Calculated properties

Crystal & Space group & Case & Method & Peak thermoelectric power factor (PF) for holes at 600 K with a constant relaxation time of 10 fs [μW/(cm K²)] & Maximum p-type power factor along the best axis at 600 K (τ = 10 fs) [μW/(cm K²)] & p-type power factor anisotropy at 600 K (best-axis peak over worst-axis value at the same doping) \\
\hline
RuTe2 & Pa-3 & temperature: 600, bands: hse06, doping: 21 & Boltzmann transport at a constant relaxation time (r2SCAN's bands fitted to HSE06's, with spin-orbit coupling) & 59.7 & 59.7 & 1.0 \\